GaAl3N4 (Pmn2_1), N_i defect / r2SCAN with HSE06 band edges (remark: further charges may be stable) / trap depth E_c − E_t (1+/2+): 4.49 eV / trap level E_t − E_v (0/1+): 2.25 eV / trap depth E_c − E_t (0/1+): 2.72 eV / trap level E_t − E_v (1-/0): 2.58 eV / trap depth E_c − E_t (1-/0): 2.39 eV